{"compound": "Sc5IrCu4", "space_group": "P4/mmm, no. 123", "method": "r²SCAN", "n(Sc 3d) per atom summed over filled states": 1.9, "E_F-referenced center of mass of the occupied Sc 3d partial DOS [eV]": -2.14, "n(Ir 5d) per atom summed over filled states": 8.1, "E_F-referenced center of mass of the occupied Ir 5d partial DOS [eV]": -3.13, "n(Cu 3d) per atom summed over filled states": 9.7, "E_F-referenced center of mass of the occupied Cu 3d partial DOS [eV]": -3.37}
{"compound": "Pnma TiSi(001) deposited on P6_3/mmc MoS2(0001)", "method": "r²SCAN+rVV10", "shortest interatomic distance across the interface [Å]": 2.60, "dipole-induced potential shift at the interface [eV]": -0.75}
{"compound": "Rb2AuCdO", "space_group": "P21/m", "method": "r²SCAN+rVV10", "Au 5d projected DOS at the Fermi level (states/eV per Au atom)": 0.023, "Cd 4d projected DOS at the Fermi level (states/eV per Cd atom)": 0.008, "O 2p projected DOS at the Fermi level (states/eV per O atom)": 0.11}
{"compound": "TaCu3Po4", "space_group": "P-43m, no. 215", "method": "r²SCAN+rVV10", "volume [Å³ per atom]": 27.6}
{"compound": "Lu2TaNbSe8", "space_group": "C2, no. 5", "method": "r²SCAN", "lowest zone-center optical phonon frequency (negative if imaginary) [cm-1]": 58.28}
{"compound": "Bi6SnSe10", "space_group": "R-3m", "method": "r²SCAN+rVV10", "mean Bi on-site force constant [N/m]": 85, "mean Sn on-site force constant [N/m]": 51, "mean Se on-site force constant [N/m]": 72}
{"compound": "MoPt2", "space_group": "Cmcm", "method": "r²SCAN", "ε_2 at 0.5 eV excluding the intraband (Drude) term": 65, "ε_2 at 0.75 eV excluding the intraband (Drude) term": 41, "ε_2 at 1 eV excluding the intraband (Drude) term": 36, "ε_2 at 1.25 eV excluding the intraband (Drude) term": 43, "ε_2 at 1.5 eV excluding the intraband (Drude) term": 34, "ε_2 at 2 eV excluding the intraband (Drude) term": 46}
{"compound": "YAg3", "space_group": "I4/mmm, no. 139", "method": "r²SCAN", "R at λ = 450 nm [%]": 47, "R at λ = 550 nm [%]": 58, "R at λ = 633 nm [%]": 58, "R at λ = 650 nm [%]": 58}
{"compound": "TaIr2Pd", "space_group": "P4/mmm, no. 123", "method": "r²SCAN", "absorption cross section per unit volume of a small sphere in water from 400 to 700 nm [μm²/μm³]": 6.1, "absorption cross section per unit volume of a small sphere in water from 700 to 1350 nm [μm²/μm³]": 3.4}
{"compound": "Ir(111)/monolayer ZrNCl junction", "method": "r²SCAN+rVV10", "unrelaxed work of separation W_sep [J/m²]": 0.379, "vertical distance between the monolayer and the surface [Å]": 3.35, "WF of the contact [eV]": 5.63, "vacuum level change (sheet-covered minus bare surface) [eV]": -0.582}
{"compound": "K3Au5Tl", "space_group": "Imma, no. 74", "method": "r²SCAN", "absorption cross section per unit volume of a small sphere in water from 400 to 700 nm [μm²/μm³]": 24, "absorption cross section per unit volume of a small sphere in water from 700 to 1350 nm [μm²/μm³]": 6.4}
{"compound": "La4GeSe2S", "space_group": "Imma, no. 74", "method": "r²SCAN+rVV10", "absorption cross section per unit volume of a small sphere in water from 400 to 700 nm [μm²/μm³]": 18, "absorption cross section per unit volume of a small sphere in water from 700 to 1350 nm [μm²/μm³]": 17}
{"compound": "hexagonal InGaO3", "space_group": "P63/mmc", "method": "revPBE", "formation energy [eV atom⁻¹]": -1.54}
{"compound": "NdEr3S6", "space_group": "P2_1/m, no. 11", "system": "Nd vacancy (VNd)", "method": "r²SCAN with HSE06 band edges", "remark": "further charges may be stable; 4f levels left out", "trap level E_t − E_v (-1/+1) [eV]": 0.61, "trap depth E_c − E_t (-1/+1) [eV]": 1.19, "trap level E_t − E_v (-3/-1) [eV]": 0.95, "trap depth E_c − E_t (-3/-1) [eV]": 0.85}
{"compound": "Y2PdAl8", "space_group": "P4/mmm, no. 123", "method": "r²SCAN", "CIELAB lightness L*": 80, "CIELAB a*": -1, "CIELAB yellow-blue coordinate b*": -3, "C* (CIELAB color)": 3}
{"compound": "NaCaAsO4", "space_group": "I-4, no. 82", "method": "SevenNet-l3i5 (machine-learned potential)", "lowest zone-center optical phonon frequency (negative if imaginary) [cm-1]": 112.2}
{"compound": "Hf2AlO", "space_group": "P6_3/mmc, no. 194", "method": "GGA-PBEsol", "lowest zone-center optical phonon frequency (negative if imaginary) [cm-1]": 60.59, "phonon contribution to the basal-plane electrical resistivity at 300 K [μΩ cm]": 55.47, "phonon resistivity ρ_ph parallel to c at T = 300 K [μΩ cm]": 77.11, "electron-phonon coupling constant λ": 0.565, "electron mean free path at 300 K [nm]": 3.131}
{"compound": "In2Al2N3As", "space_group": "Cmm2, no. 35", "method": "GGA-PBEsol", "lowest zone-center optical phonon frequency (negative if imaginary) [cm-1]": 85.39}
{"compound": "NaLi2AgI4", "space_group": "I-42m", "system": "-4.5% uniaxial strain along [110]", "method": "r²SCAN", "lowest zone-center optical phonon frequency (negative if imaginary) [cm-1]": 31.35, "mean clamped-ion dielectric constant": 3.221, "long-wavelength refractive index n_∞ averaged over polarisation directions": 1.795}
{"compound": "Cr2Se2S", "space_group": "Pna2_1, no. 33", "method": "r²SCAN+rVV10", "density ρ [g/cm3]": 5.34, "energy above the convex hull of competing phases [meV/atom]": 62, "cohesive energy of the solid [eV atom⁻¹]": 4.04}
{"compound": "Li3TbDy2Se6", "space_group": "C2/m, no. 12", "method": "HSE", "remark": "4f levels left out", "calculated E_g [eV]": 2.33}
{"compound": "K3Rh3NpS8", "space_group": "R-3m, no. 166", "method": "r²SCAN", "minimum Rh–S interatomic distance [Å]": 2.40, "minimum Np–S interatomic distance [Å]": 2.67, "minimum K–S interatomic distance [Å]": 3.13}
{"compound": "Sc2HfN3", "space_group": "P-3m1, no. 164", "method": "r²SCAN", "formation energy [eV atom⁻¹]": -2.15}
{"compound": "NbMo7", "space_group": "P4/mmm", "system": "at 10 GPa", "method": "r²SCAN", "ΔV/V_0 [%]": -3.502}
{"compound": "TaVB4", "space_group": "Immm, no. 71", "method": "r²SCAN", "formation energy [eV atom⁻¹]": -0.72}
{"compound": "YInO3", "space_group": "P6_3cm, no. 185", "system": "In vacancy (VIn), at the defect's most favorable μ limit", "method": "r²SCAN with HSE06 band edges", "formation energy ΔE_f with the Fermi level at the center of the bandgap [eV]": 4.87}
{"compound": "Hf2SiGe3N8", "space_group": "C2/m, no. 12", "method": "GGA-PBEsol", "shear modulus (VRH average) [GPa]": 128.1, "E_Hill [GPa]": 320.9, "highest Γ-point phonon frequency of the simulation cell [cm-1]": 835.9, "mixing energy relative to Si3Ge3N8 and Hf3Ge3N8 in the R-3m structure [meV/atom]": 108.3, "ν_H": 0.253, "polycrystalline P-wave velocity [km s⁻¹]": 7.041}
{"compound": "TlAgSO4", "space_group": "P63", "method": "r²SCAN", "abs(C_Q) for S [MHz]": 0.915, "highest nuclear quadrupole resonance frequency of sulfur [MHz]": 0.458}
{"compound": "AlPO4", "space_group": "P2_1, no. 4", "system": "free holes", "method": "r²SCAN+SOC", "S (900 K, doping 1e+18 cm⁻³) [μV/K]": 823, "S (900 K, doping 1e+19 cm⁻³) [μV/K]": 625, "S (900 K, doping 1e+20 cm⁻³) [μV/K]": 427, "S (900 K, doping 1e+21 cm⁻³) [μV/K]": 230}
{"compound": "Pd2CuAg2", "space_group": "C2/c, no. 15", "method": "r²SCAN", "ε_2 at 0.5 eV excluding the intraband (Drude) term": 31, "ε_2 at 0.75 eV excluding the intraband (Drude) term": 25, "ε_2 at 1 eV excluding the intraband (Drude) term": 23, "ε_2 at 1.25 eV excluding the intraband (Drude) term": 22, "ε_2 at 1.5 eV excluding the intraband (Drude) term": 20, "ε_2 at 2 eV excluding the intraband (Drude) term": 17}
{"compound": "Mn2O3F", "space_group": "Amm2, no. 38", "system": "absolute temperature 600 K", "method": "r²SCAN+U", "phonon frequency below which 50% of the heat is carried for a grain size of 100 nm [cm-1]": 148, "phonon frequency below which 90% of the heat is carried for a grain size of 100 nm [cm-1]": 355}
{"compound": "ScCo2GeC", "space_group": "Cmcm, no. 63", "method": "r²SCAN", "n(Ge 4p) per atom summed over filled states": 3.1, "E_F-referenced center of mass of the occupied Ge 4p partial DOS [eV]": -4.03, "n(C 2p) per atom summed over filled states": 3.3, "E_F-referenced center of mass of the occupied C 2p partial DOS [eV]": -4.54}